According to r²SCAN, hexagonal HfPtAl (P6_3mc) has a net moment of 0.00 μB per formula unit.
At the r2SCAN+rVV10 level, GeV2O7 (C2/c) shows a total magnetic moment of 0.00 μB per formula unit.
According to GGA-PBE, trigonal Zr2SI2 (P-3m1) has a net magnetic moment of 0.00 μB/formula unit.
At the r²SCAN level, monoclinic In2W3O12 (P2/c) shows a net magnetic moment of 0.00 μB/formula unit.
According to r²SCAN, cubic Rh2ZnGa (Fm-3m) has a magnetic moment per formula unit of 0.00 μB.
According to r²SCAN, orthorhombic SrTa2S4 (Pmm2) has a magnetic moment per formula unit of 0.00 μB.
According to r²SCAN, triclinic CsTl4F5 (P-1) has a magnetic moment of 0.00 μB/formula unit.
At the r2SCAN+rVV10 level, VNi2Be3Si (P4/nmm) shows a magnetic moment of 0.00 μB per formula unit.
According to r²SCAN, trigonal SrLaIrO6 (P-31c) has a magnetic moment of 2.00 μB/formula unit.
At the LDA level, monoclinic CdMn5Te6 (C2/m) (remark: another spin order may be lower) shows a total spin moment per formula unit of 19.11 μB.
According to r²SCAN, hexagonal ZnSc4N3 (P6_3/mmc) (remark: the magnetic order is undecided) has a total spin moment per formula unit of 0.30 μB.
According to r2SCAN+rVV10, CsS3 (P-1) has a net moment of 0.00 μB/formula unit.
According to GGA-PBE, tetragonal BaIrIn (P4/nmm) has a net moment per formula unit of 0.00 μB.
According to r²SCAN, tetragonal Hf3TaCu3Pb (I4/mmm) has a net magnetic moment of 0.00 μB/formula unit.
At the RPBE level, tetragonal PdFePt3Ni3 (P-4m2) (remark: another spin order may be lower) shows a total magnetic moment of 6.45 μB/formula unit.
According to PBE+U, tetragonal GdAu3Ge (P4/nmm) has a net magnetic moment of 0.00 μB per formula unit.